First-principles data

| formula | symmetry | case | functional | defect formation energy with EF halfway between the VBM and CBM [eV] |
|---|---|---|---|---|
| In7GaP8 | F-43m | O on P's site, site 16e at 0.88 0.88 0.88, in the growth that favours it most | r2SCAN+rVV10 with HSE06 band edges | 1.24 |